DFT results

Compound & Symmetry & Case & Method & Result \\
\hline
C$_{6}$H$_{18}$Cl$_{2}$N$_{2}$O$_{2}$Zn & P2$_{1}$ & - & r2SCAN+rVV10 & ΔE$_{hull}$ 242 meV per atom; cohesive energy (E$_{coh}$) 3.81 eV/atom; density 1.58 g/cm^3 \\
ordered Sr$_{3}$Si$_{0.75}$Ge$_{0.25}$O & Pm & uniaxial [001] strain of -3% & DFT (r2SCAN) & theoretical minimum direct energy gap 0.472 eV \\